Sc$_{8}$Te (P$\bar{6}$2m) was studied in r2SCAN, where its a-axis plasma energy equals 1.2 eV and its plasma frequency ω$_{p}$ along c equals 3.8 eV.